Simulation summary

[r²SCAN] Ho4Na5Si4O16F (space group I-4): Na-projected mean phonon frequency = 176 cm-1, Ho-projected mean phonon frequency = 142 cm-1, Si-projected mean phonon frequency = 603 cm-1, O-projected mean phonon frequency = 473 cm-1, F-projected mean phonon frequency = 269 cm-1